compound & space group & method & result \\
\hline
SnSiC2 & P-4m2 & PBEsol & unit cell volume 51.53 Å³; number of atoms in the cell 4 \\
Al & Fm$\bar{3}$m & LDA & unit cell volume (4 atoms) 62.52 Å³; volume per atom 15.63 Å³ \\
YTaN2 & R-3m & HSE06 & unit cell volume (hexagonal axes) 144.1 Å³; number of atoms in the cell 12 \\
Ta$_7$YO$_{19}$ & P$\bar{6}$c2 & r2SCAN & unit cell volume (Z = 2) 664.7 Å³ \\